Calculated properties

According to r2SCAN, Ac2MnO6Tc in Pmna has a net moment of 0.20 μB/atom.
According to HSE06, KCrSnSe4 in Pm has a calculated band gap of 1.11 eV.
At the r2SCAN, from the optical spectrum level, Hf3Rh5 in Pbam shows a plasma energy of the free electrons of 3.04 eV.
At the PET-OMat-S (machine-learned potential) level, Al3Mo2 in I4/mmm shows a lowest optical phonon at the zone centre (negative if imaginary) of 122.0 cm⁻¹.
At the linear response in PBEsol level, LaY in R-3m shows an electron-phonon coupling λ of 0.73.
According to HSE06, ZnBe2N2 in R-3m has a volume of 8.9 Å³/atom.
At the r2SCAN level, CsKBe2O3 in C2/m shows a calculated least direct gap of 2.20 eV.
According to mBJ, wurtzite GaN in P63mc (+0.75% biaxial strain in the (0001) plane) has a calculated band gap of 3.06 eV. Experimentally, unstrained GaN (wurtzite, P63mc) has a band gap of 3.39 eV (298 K).